First-principles data

formula; space group; method; result
VF₂; P4₂/mnm; DFT-PBE; "volume of the conventional unit cell (6 atoms) 76.93 Å³; volume per atom 12.82 Å³"
HfZrO4; P21/m; DFT-PBEsol; unit cell volume (12 atoms) 131.6 Å³
LaOBiS2; P4/nmm; r²SCAN+rVV10; unit cell volume (10 atoms) 227.1 Å³
CIN; Pmmn; rVV10; "cell volume V 153.6 Å³; number of atoms in the cell 6"
Cs6ZnSe4; P63mc; PET-OMat-S (machine-learned potential); unit cell volume (Z = 2) 935.3 Å³
Ta₃Ru₂In₃; P6̄2m; r²SCAN+D3(BJ)+SOC; "cell volume V 143.1 Å³; number of atoms in the cell 8; volume per atom 17.89 Å³"
Zr₂NbMoC₃; R3m; hybrid DFT (HSE06); "unit cell volume (hexagonal axes) 271.0 Å³; number of atoms in the cell 21; volume per atom 12.90 Å³"
CdHg₂ZnTeS₃; Amm2; DFT (LDA); "cell volume V 403.1 Å³; number of formula units Z 2"
AgMo6Se8; R-3; DFT (r2SCAN); "cell volume (hexagonal axes, Z = 3) 945.0 Å³; volume per atom 21.00 Å³"
MnNi₄Cu₃; P4/mmm; DFT (LDA); "unit cell volume 83.56 Å³; number of atoms in the cell 8"
Sb₂C₄O₅F₁₂; C2/c; r²SCAN+rVV10; conventional cell volume (Z = 4) 1243 Å³
Mo; -; DFT-PBEsol; unit cell volume (2 atoms) 30.57 Å³
YCuMo₂O₈; P1; DFT (r2SCAN); "volume of the conventional unit cell (12 atoms) 152.0 Å³; volume per atom 12.67 Å³"
GaAlN₂; P3m1; DFT-PBEsol; "cell volume V 130.9 Å³; number of atoms in the cell 12"
YGe₃O₆H₃; R3m; MACE-MPA-0 (machine-learned potential); unit cell volume (hexagonal axes, 39 atoms) 603.8 Å³
Rb2ZnSi2O6; C2221; DFT (r2SCAN); "cell volume 664.4 Å³; number of atoms in the cell 44"
BaSrAu2P2; P-3m1; DFT (r2SCAN); "volume of the unit cell 146.5 Å³; number of formula units Z 1"
LuH₂Cl; P6/mmm; PET-OMAD-S (machine-learned potential); "unit-cell volume (4 atoms) 59.10 Å³; volume per atom 14.77 Å³"
Li₂BSb; Fm3̄m; PET-OMat-S (machine-learned potential); "conventional cell volume 240.3 Å³; number of formula units Z 4; volume per atom 15.02 Å³"
CdInGaSe₄; I4̄; DFT (r2SCAN); "volume of the conventional unit cell 384.4 Å³; number of formula units Z 2"
Cu₂InAlSe₄; C2; PET-OMat-S (machine-learned potential); "unit cell volume 379.4 Å³; number of atoms in the cell 16; volume per atom 23.72 Å³"
Pt₂Si; I4/mmm; DFT-PBEsol; volume of the unit cell (6 atoms) 91.79 Å³
In₄Te₂SeS; P3m1; PET-OMAD-S+D3(BJ) (machine-learned potential); "unit-cell volume 232.7 Å³; number of atoms in the cell 8"
KAlO₂; P6₃/mmc; DFT (r2SCAN); "unit cell volume 88.99 Å³; number of atoms in the cell 8; volume per atom 11.12 Å³"